Computed values

We ran r²SCAN on Ti5ZrN6 (C2/m, monoclinic) and found that its absorption cross section per unit volume of a small sphere in water from 400 to 700 nm is 46 μm²/μm³ and its absorption cross section per unit volume of a small sphere in water from 700 to 1350 nm is 1.5 μm²/μm³.
When FeBiSbO6 (P312, trigonal) is calculated with r2SCAN+U, the absorption cross section per unit volume of a small sphere in water from 400 to 700 nm is 9.3 μm²/μm³ and the absorption cross section per unit volume of a small sphere in water from 700 to 1350 nm is 13 μm²/μm³.
We ran r²SCAN on CuHfBaAs3 (Cmcm, orthorhombic) and found that its absorption cross section per unit volume of a small sphere in water from 400 to 700 nm is 12 μm²/μm³ and its absorption cross section per unit volume of a small sphere in water from 700 to 1350 nm is 4.1 μm²/μm³.
We ran r²SCAN on Ba2Au3GaAl4 (P-4m2) and found that its absorption cross section per unit volume of a small sphere in water from 400 to 700 nm is 22 μm²/μm³ and its absorption cross section per unit volume of a small sphere in water from 700 to 1350 nm is 5.1 μm²/μm³.
We ran r²SCAN on SnZn6Ag6 (Immm, orthorhombic) and found that its absorption cross section per unit volume of a small sphere in water from 400 to 700 nm is 9.4 μm²/μm³ and its absorption cross section per unit volume of a small sphere in water from 700 to 1350 nm is 2.6 μm²/μm³.
When AuCa2Si (P21/m, monoclinic) is calculated with r²SCAN, the absorption cross section per unit volume of a small sphere in water from 400 to 700 nm is 25 μm²/μm³ and the absorption cross section per unit volume of a small sphere in water from 700 to 1350 nm is 4.8 μm²/μm³.
We ran r²SCAN on Sr3Pt2Ge2 (Immm) and found that its absorption cross section per unit volume of a small sphere in water from 400 to 700 nm is 22 μm²/μm³ and its absorption cross section per unit volume of a small sphere in water from 700 to 1350 nm is 5.9 μm²/μm³.
When PdY2Si3 (P6/mmm, hexagonal) is calculated with r²SCAN, the absorption cross section per unit volume of a small sphere in water from 400 to 700 nm is 14 μm²/μm³ and the absorption cross section per unit volume of a small sphere in water from 700 to 1350 nm is 5.4 μm²/μm³.
We ran r²SCAN on ZnPd5 (R32, rhombohedral) and found that its absorption cross section per unit volume of a small sphere in water from 400 to 700 nm is 17 μm²/μm³ and its absorption cross section per unit volume of a small sphere in water from 700 to 1350 nm is 4.5 μm²/μm³.
When SnRhCa (Pnma, orthorhombic) is calculated with r²SCAN, the absorption cross section per unit volume of a small sphere in water from 400 to 700 nm is 25 μm²/μm³ and the absorption cross section per unit volume of a small sphere in water from 700 to 1350 nm is 6.4 μm²/μm³.
We ran r²SCAN on NiCoSr (Imma, orthorhombic) and found that its absorption cross section per unit volume of a small sphere in water from 400 to 700 nm is 20 μm²/μm³ and its absorption cross section per unit volume of a small sphere in water from 700 to 1350 nm is 5.0 μm²/μm³.
We ran r²SCAN on Sc4B3C4 (Cmmm, orthorhombic) and found that its absorption cross section per unit volume of a small sphere in water from 400 to 700 nm is 14 μm²/μm³ and its absorption cross section per unit volume of a small sphere in water from 700 to 1350 nm is 11 μm²/μm³.
When YMgIn (P-62m) is calculated with r²SCAN, the absorption cross section per unit volume of a small sphere in water from 400 to 700 nm is 16 μm²/μm³ and the absorption cross section per unit volume of a small sphere in water from 700 to 1350 nm is 3.5 μm²/μm³.
When TaPdPt (Ama2) is calculated with r²SCAN, the absorption cross section per unit volume of a small sphere in water from 400 to 700 nm is 5.7 μm²/μm³ and the absorption cross section per unit volume of a small sphere in water from 700 to 1350 nm is 4.0 μm²/μm³.
When SrNiBi2 (P4/nmm) is calculated with r2SCAN+rVV10, the absorption cross section per unit volume of a small sphere in water from 400 to 700 nm is 29 μm²/μm³ and the absorption cross section per unit volume of a small sphere in water from 700 to 1350 nm is 5.9 μm²/μm³.
When RhPtTe2 (R3m, rhombohedral) is calculated with r2SCAN+rVV10, the absorption cross section per unit volume of a small sphere in water from 400 to 700 nm is 19 μm²/μm³ and the absorption cross section per unit volume of a small sphere in water from 700 to 1350 nm is 5.3 μm²/μm³.
We ran r²SCAN on Sn4Pt2Ni (R-3m, rhombohedral) and found that its absorption cross section per unit volume of a small sphere in water from 400 to 700 nm is 13 μm²/μm³ and its absorption cross section per unit volume of a small sphere in water from 700 to 1350 nm is 5.2 μm²/μm³.
When Al4GaAg3Ba2 (P-4m2, tetragonal) is calculated with r²SCAN, the absorption cross section per unit volume of a small sphere in water from 400 to 700 nm is 22 μm²/μm³ and the absorption cross section per unit volume of a small sphere in water from 700 to 1350 nm is 5.4 μm²/μm³.
When Ba2RhZn4 (I4/mmm) is calculated with r²SCAN, the absorption cross section per unit volume of a small sphere in water from 400 to 700 nm is 22 μm²/μm³ and the absorption cross section per unit volume of a small sphere in water from 700 to 1350 nm is 9.1 μm²/μm³.
When Ru2Y2Ge2C (C2/m, monoclinic) is calculated with r²SCAN, the absorption cross section per unit volume of a small sphere in water from 400 to 700 nm is 14 μm²/μm³ and the absorption cross section per unit volume of a small sphere in water from 700 to 1350 nm is 6.3 μm²/μm³.
We ran r²SCAN on CoYC (P4/mmm, tetragonal) and found that its absorption cross section per unit volume of a small sphere in water from 400 to 700 nm is 18 μm²/μm³ and its absorption cross section per unit volume of a small sphere in water from 700 to 1350 nm is 5.7 μm²/μm³.
When MAB phase Mo2AlB2 (Cmmm) is calculated with r²SCAN, the absorption cross section per unit volume of a small sphere in water from 400 to 700 nm is 8.2 μm²/μm³ and the absorption cross section per unit volume of a small sphere in water from 700 to 1350 nm is 5.9 μm²/μm³.
We ran r²SCAN on IrTaCa (P4/nmm, tetragonal) and found that its absorption cross section per unit volume of a small sphere in water from 400 to 700 nm is 16 μm²/μm³ and its absorption cross section per unit volume of a small sphere in water from 700 to 1350 nm is 9.6 μm²/μm³.
When Pd3Ca2P3 (Immm, orthorhombic) is calculated with r²SCAN, the absorption cross section per unit volume of a small sphere in water from 400 to 700 nm is 18 μm²/μm³ and the absorption cross section per unit volume of a small sphere in water from 700 to 1350 nm is 9.5 μm²/μm³.
When PdNa2Br5 (Cmcm, orthorhombic) is calculated with r2SCAN+rVV10, the absorption cross section per unit volume of a small sphere in water from 400 to 700 nm is 19 μm²/μm³ and the absorption cross section per unit volume of a small sphere in water from 700 to 1350 nm is 17 μm²/μm³.
We ran r²SCAN on CuNi3 (P63/mmc, hexagonal) and found that its absorption cross section per unit volume of a small sphere in water from 400 to 700 nm is 17 μm²/μm³ and its absorption cross section per unit volume of a small sphere in water from 700 to 1350 nm is 3.7 μm²/μm³.
When Th6Mn23-type Fe23Yb6 (Fm-3m, cubic) is calculated with r²SCAN, the absorption cross section per unit volume of a small sphere in water from 400 to 700 nm is 15 μm²/μm³ and the absorption cross section per unit volume of a small sphere in water from 700 to 1350 nm is 5.5 μm²/μm³.
When MgPd8In2 (C2/m) is calculated with r²SCAN, the absorption cross section per unit volume of a small sphere in water from 400 to 700 nm is 20 μm²/μm³ and the absorption cross section per unit volume of a small sphere in water from 700 to 1350 nm is 5.2 μm²/μm³.
When Y4AsPS2 (P2/m, monoclinic) is calculated with r²SCAN, the absorption cross section per unit volume of a small sphere in water from 400 to 700 nm is 8.6 μm²/μm³ and the absorption cross section per unit volume of a small sphere in water from 700 to 1350 nm is 31 μm²/μm³.
We ran r²SCAN on Ca8NiAu2 (C2/m) and found that its absorption cross section per unit volume of a small sphere in water from 400 to 700 nm is 54 μm²/μm³ and its absorption cross section per unit volume of a small sphere in water from 700 to 1350 nm is 6.4 μm²/μm³.
We ran r²SCAN on InPdIrY (F-43m, cubic) and found that its absorption cross section per unit volume of a small sphere in water from 400 to 700 nm is 23 μm²/μm³ and its absorption cross section per unit volume of a small sphere in water from 700 to 1350 nm is 5.7 μm²/μm³.
When Mn (I4/mmm, tetragonal) is calculated with r²SCAN, the absorption cross section per unit volume of a small sphere in water from 400 to 700 nm is 18 μm²/μm³ and the absorption cross section per unit volume of a small sphere in water from 700 to 1350 nm is 14 μm²/μm³.